Q: What does r2SCAN give for rhombohedral Ag12ZnAl6 (space group R-3, rhombohedral)?
A: The elastic stiffness C15 is -16.9 GPa.